Simulation summary

formula  space group  case  method  remark  result
NaCd12In  #46  -  DFT (r2SCAN)  -  average volume per atom 23.8 Å^3/atom
FrSbS2  #15  -  r2SCAN+rVV10  -  hull distance 31 meV/atom; crystallographic density Dx 4.58 g/cm3; SOC-corrected formation energy -0.826 eV/atom
InPa2S6  P-3  (12-30) surface  r2SCAN+rVV10  -  surface formation energy 0.70 J m⁻²
YRu2Zn20  #227  -  DFT (r2SCAN)  -  Y 4d orbital occupancy per atom 3.4; DOS-weighted average of E − EF over occupied Y 4d states -1.78 eV; Ru 4d orbital occupancy per atom 8.1; DOS-weighted average of E − EF over occupied Ru 4d states -2.23 eV; Zn 3d orbital occupancy per atom 10; DOS-weighted average of E − EF over occupied Zn 3d states -7.34 eV
SrLaGa2  #38  -  DFT (r2SCAN)  -  shear elastic modulus 24.3 GPa; Young's modulus (Y) 60.7 GPa; negative ratio of transverse to axial strain 0.25; crystallographic density Dx 5.16 g/cm3; bulk modulus under hydrostatic loading 39.3 GPa; AU 0.81
BaPbAs  #11  in the unit cell of BaSbAs  TM  -  theoretical band gap 0.00 eV
Lu3SnC  #221  -  PBEsol with spin–orbit coupling  -  temperature coefficient of resistance (TCR) at 300 K 0.37 % per K; electrical resistivity at 77 K 4.7 micro-ohm cm; lowest 8 nm nanowire resistivity among the three axes at 300 K 60 micro-ohm cm; current-weighted electron mean free path at 300 K 8.1 nm; Drude relaxation time at 300 K 17 fs; κe (Wiedemann–Franz, 300 K) 28 W/m-K
Co(H3PO4)2(H2PO4)2  #2  -  r2SCAN+U+rVV10  -  mean Bader effective charge QB of Co 1.51 e; mean Bader effective charge QB of H 0.67 e; mean Bader effective charge QB of P 3.89 e; mean Bader effective charge QB of O -1.49 e
double perovskite Ba2YOsO6  -  -  DFT (r2SCAN)  -  O 2p orbital occupancy per atom 5.0; normalized first moment of the occupied O 2p projected density of states about the VBM -3.51 eV
Ti4BCl6  #113  -  r2SCAN+U  -  formation energy per atom -1.51 eV/atom
α-lanthanum sesquisulfide  -  substitutional P on the S site, 4c site (0.15, 0.25, 0.78), most favorable growth conditions for this defect  r2SCAN+rVV10 with HSE06 band edges  further charges may be stable  energy of formation for net charge +3 with the electron chemical potential at the VBM -1.09 eV; energy of formation for net charge +2 with the electron chemical potential at the VBM -0.38 eV; energy of formation for net charge +1 with the electron chemical potential at the VBM -0.13 eV; energy of formation for net charge -1 with the electron chemical potential at the VBM 2.45 eV
Eu4As2O  #139  -  r2SCAN+rVV10  -  arsenic site moment -0.13 μB; oxygen site moment -0.10 μB
Ba2Pt4AgZn3  #115  -  DFT (r2SCAN)  -  average volume per atom 20.9 Å^3/atom
Na2LiHoCl6  #146  -  r2SCAN+rVV10  -  formation energy per atom -2.36 eV/atom
FeNi2InN  #123  -  DFT (r2SCAN)  -  shear elastic modulus 81.1 GPa; Young's modulus (Y) 212 GPa; negative ratio of transverse to axial strain 0.31; crystallographic density Dx 8.70 g/cm3; bulk modulus under hydrostatic loading 186 GPa; AU 0.13
Ba3NF3  #11  N-on-F antisite defect, crystallographic site 2e, x/a = 0.01, y/b = 0.25, z/c = 0.11  r2SCAN with HSE06 band edges  further charges may be stable  zero-phonon energy for electron capture at a centre of charge -1 1.28 eV